Simulation summary

Al4Pd4Lu (P4/mmm, tetragonal) was studied in GGA-PBE, where its unit cell volume (Z = 1) equals 151.6 Å³.
tetragonal rutile vanadium(IV) oxide was studied in r²SCAN, where its unit cell volume equals 58.58 Å³ and its number of atoms in the cell equals 6.
Within r²SCAN, PbBr2 (P42/mnm) is found to have a unit cell volume of 231.6 Å³, a number of atoms in the cell of 6 and a volume per atom of 38.59 Å³.
Within r2SCAN+rVV10, monoclinic GeAs (C2/m) is found to have a unit cell volume of 566.2 Å³ and a number of atoms in the cell of 24.